Simulation summary

| Formula | Symmetry | Theory | Remark | Result |
|---|---|---|---|---|
| NaCl-type thorium mononitride | - | TPSS | - | unit-cell volume (8 atoms) 138.3 Å³; volume per atom 17.29 Å³ |
| RhPd4GaPb2 | I4/mcm | r²SCAN | - | unit-cell volume (Z = 4) 561.3 Å³ |
| HfSn2 | I4/mcm | PBEsol | - | unit-cell volume 293.9 Å³; number of formula units Z 4 |
| ordered In0.5Ga0.25Al0.25As | I-4 | r²SCAN | - | unit-cell volume 407.2 Å³; number of atoms in the cell 16 |
| Ta2IrCo5 | Amm2 | LDA | - | unit-cell volume (Z = 2) 190.7 Å³ |
| CuZn3InS5 | P1 | r²SCAN | - | unit-cell volume (20 atoms) 404.4 Å³; volume per atom 20.22 Å³ |
| YScW10 | C2/m | PET-MAD-S 1.6 (machine-learned potential) | - | unit-cell volume (Z = 2) 405.7 Å³; volume per atom 16.90 Å³ |
| LiNdO2 | P21/c | r²SCAN | - | unit-cell volume 197.9 Å³; number of atoms in the cell 16 |
| ScB3S6 | P-6c2 | r2SCAN+rVV10 | - | unit-cell volume 447.0 Å³; number of formula units Z 2 |
| Co4NiPt | P21/m | r²SCAN | - | unit-cell volume (Z = 2) 138.6 Å³ |
| Y2ZnGa | Immm | r²SCAN | - | unit-cell volume (Z = 2) 180.9 Å³ |
| InAgSn2O6 | I-42m | r²SCAN | - | unit-cell volume (Z = 2) 247.2 Å³ |
| LaZnGa | P63mc | PBE | - | unit-cell volume (Z = 2) 140.6 Å³ |
| YPdCu4 | F-43m | r²SCAN | - | unit-cell volume 344.4 Å³; number of formula units Z 4; volume per atom 14.35 Å³ |
| Ag2Co3TaO8 | C2/m | PBE+U | - | unit-cell volume (28 atoms) 343.3 Å³ |
| Cs2CdTe2 | Ibam | HSE06 | - | unit-cell volume 932.7 Å³; number of atoms in the cell 20 |
| LaMg2SnGe | I4mm | r²SCAN | - | unit-cell volume 245.5 Å³; number of atoms in the cell 10; volume per atom 24.55 Å³ |
| Ni3SnO5 | C2 | r2SCAN+U+rVV10 | - | unit-cell volume 567.5 Å³; number of atoms in the cell 54; volume per atom 10.51 Å³ |
| RuCu5 | P4/mmm | PET-OMAD-S (machine-learned potential) | - | unit-cell volume (Z = 1) 70.58 Å³; volume per atom 11.76 Å³ |
| ordered Ta0.5Nb0.5 | P4/nmm | MS1 | - | unit-cell volume (4 atoms) 70.78 Å³ |
| Tl3NbO4 | I-42m | r²SCAN | - | unit-cell volume (Z = 2) 361.5 Å³ |
| ZrGeTe4 | Cmc21 | r2SCAN-L | - | unit-cell volume (Z = 4) 754.6 Å³ |
| ZrNbCN | P4/mmm | rev-vdW-DF2 | - | unit-cell volume 47.31 Å³; number of atoms in the cell 4 |
| Ru2NiAl3 | P4/mmm | optB88-vdW | - | unit-cell volume (6 atoms) 78.64 Å³ |
| fluorite-type CoSi2 | Fm-3m | LDA | - | unit-cell volume 146.7 Å³; number of atoms in the cell 12 |
| MgCuP | P-62m | PBEsol | - | unit-cell volume (Z = 3) 129.3 Å³; volume per atom 14.36 Å³ |
| NaRhSn | P4/nmm | r²SCAN | - | unit-cell volume (Z = 2) 135.3 Å³ |
| langasite-type Ba3Fe3NbSi2O14 | - | r2SCAN+U | - | unit-cell volume 334.4 Å³; number of atoms in the cell 23; volume per atom 14.54 Å³ |
| SbBP2 | R3m | PBE | - | unit-cell volume (hexagonal axes, Z = 3) 232.9 Å³ |
| copper aluminum disulfide | R3m | r²SCAN | - | unit-cell volume (hexagonal axes) 198.8 Å³; number of formula units Z 3 |
| iron(II) selenide | P4/nmm | rev-vdW-DF2 | doubtful | unit-cell volume (Z = 2) 72.61 Å³; volume per atom 18.15 Å³ |
| hcp Cu | P63/mmc | HSE03 | - | unit-cell volume 24.04 Å³; number of atoms in the cell 2 |